Simulation summary

Sr2BiScO6 in P21/c, no. 14; r²SCAN; unit-cell volume: 276.2 Å³; number of formula units Z: 2; volume per atom: 13.81 Å³
MoV2TaC4 in R3m, no. 160; GGA-PBEsol; unit-cell volume (hexagonal axes, Z = 3): 232.3 Å³
Ag3W3O10 in P2/m, no. 10; GGA-PBEsol; unit-cell volume (16 atoms): 215.0 Å³; volume per atom: 13.44 Å³
AlInGa2As3Sb in Amm2; r²SCAN; unit-cell volume (16 atoms): 411.8 Å³
Ca2TiSnO6 in P4mm; rVV10; unit-cell volume (10 atoms): 136.4 Å³; volume per atom: 13.64 Å³
GdNiAl in P-62m, no. 189; r²SCAN; unit-cell volume: 165.0 Å³; number of formula units Z: 3; volume per atom: 18.34 Å³
CdSnTeO6 in P312, no. 149; HSE; unit-cell volume: 116.6 Å³; number of atoms in the cell: 9; volume per atom: 12.96 Å³
Ni7Cu3 in C2/m, no. 12; r²SCAN; unit-cell volume: 214.8 Å³; number of formula units Z: 2
TiMo2ReS8 in Imm2, no. 44; GFN1-xTB (tight binding) (remark: doubtful: it relaxed to a cell whose proportions differ from the given one's by over 8%); unit-cell volume (Z = 2): 409.5 Å³; volume per atom: 17.06 Å³
ZrPtNi2Si4 in Pm, no. 6; PET-OMat-S (machine-learned potential); unit-cell volume: 118.4 Å³; number of atoms in the cell: 8
MgZnO2 in P-4m2; r²SCAN+rVV10; unit-cell volume: 46.86 Å³; number of atoms in the cell: 4
Ti3SiO4 in Imm2, no. 44; GGA-PBE; unit-cell volume: 171.0 Å³; number of formula units Z: 2; volume per atom: 10.69 Å³
PaCl3F2 in C2/m, no. 12; r²SCAN+rVV10; unit-cell volume: 634.8 Å³; number of atoms in the cell: 24
Ti2Ta in Cmcm; GGA-PBEsol; unit-cell volume: 204.8 Å³; number of formula units Z: 4
In3Au6Bi2Sb in Cm, no. 8; SevenNet-l3i5 (machine-learned potential); unit-cell volume: 592.1 Å³; number of atoms in the cell: 24; volume per atom: 24.67 Å³
CoPt6In in P4/mmm; OFR2 (remark: not the ground state); unit-cell volume: 120.9 Å³; number of atoms in the cell: 8